Calculated properties

wurtzite-derived Zn$_3$MoN$_4$ / vdW-DF-cx / cell volume (Z = 2) 195.6 Å³ / volume per atom 12.23 Å³
rhombohedral RbTaI$_6$ [R$\bar{3}$m] / DFT-HSE06 / cell volume (hexagonal axes) 1178 Å³ / number of atoms in the cell 24
hexagonal Mg$_6$BSi$_2$ [P$\bar{6}$2m] / DFT-r2SCAN / cell volume (Z = 1) 158.6 Å³ / volume per atom 17.62 Å³
tetragonal Ti$_2$NbAl$_5$ [I4/mmm] / DFT-r2SCAN / cell volume (16 atoms) 253.9 Å³
TiNbAs [Pmmn] / DFT-r2SCAN / cell volume (Z = 2) 100.5 Å³
tetragonal Sr$_6$CN$_2$Se [P4/mmm] / DFT-PBEsol / cell volume (Z = 1) 248.1 Å³
orthorhombic Ga$_3$Al$_2$P$_4$Sb [Imm2] / DFT-PBEsol / cell volume 435.8 Å³ / number of formula units Z 2 / volume per atom 21.79 Å³
Y3CuGe2 [Pnma] / DFT-r2SCAN / cell volume (Z = 4) 547.2 Å³